Simulation summary

- MgCd3S3Se (space group Pmmm, no. 47): MACE-MPA-0 (machine-learned potential) unit-cell volume 167.1 Å³, number of formula units Z 1
- Rb3Ta3O6(BO3)2 (space group P-62m): PBE cell volume 274.6 Å³, number of formula units Z 1
- La2MgCd (space group P4/mmm): HSE06 cell volume V 124.4 Å³, number of formula units Z 1
- MgPtO2 (space group R-3m, no. 166): MACE-MPA-0 (machine-learned potential) volume of the conventional unit cell (hexagonal axes) 142.2 Å³, number of atoms in the cell 12
- SrGa2O4 (space group P6322): HSE06 unit cell volume (Z = 2) 211.5 Å³, volume per atom 15.11 Å³
- Rb2NaScBr6 (space group I4/m): r²SCAN+rVV10 unit cell volume (Z = 2) 636.6 Å³
- Mo3Cr3Ga2 (space group R32, no. 155): r2SCAN cell volume (hexagonal axes, 24 atoms) 324.4 Å³
- BaFeO2F (space group P63/mmc): r²SCAN+rVV10 unit cell volume 402.3 Å³, number of formula units Z 6
- Ca2Hg7 (space group P-3m1, no. 164): r2SCAN cell volume V (9 atoms) 220.0 Å³
- BaPb(OH)4 (space group P2, no. 3): r²SCAN+rVV10 conventional cell volume 130.4 Å³, number of formula units Z 1
- In4P2AsSb (space group Cm, no. 8): vdW-DF cell volume V 504.7 Å³, number of formula units Z 2, volume per atom 31.54 Å³
- cubic strontium stannate (space group Pm-3m, no. 221): LAK conventional cell volume 67.91 Å³, number of formula units Z 1
- Mg3PbSe4 (space group Pmmm, no. 47): PBEsol unit-cell volume (8 atoms) 181.1 Å³
- BiNb2Se4 (space group R-3m, no. 166): r2SCAN volume of the unit cell (hexagonal axes) 496.0 Å³, number of formula units Z 3
- CoPt2NiGe4 (space group Pm, no. 6): PET-OMat-S (machine-learned potential) cell volume (Z = 1) 121.5 Å³
- Sr2YMnS5 (space group Cmc21): r2SCAN cell volume (Z = 4) 860.8 Å³, volume per atom 23.91 Å³